Calculated properties

According to AM05, Hg3S2Te (Cm) (remark: doubtful: it includes the strain energy of another functional's geometry) has an energy relative to the Imm2 order of 0.035 meV/atom.

At the r2SCAN level, MgCd2Zn2O5 (P1) (Cm order) shows an energy relative to the Imm2 order of 6.246 meV/atom.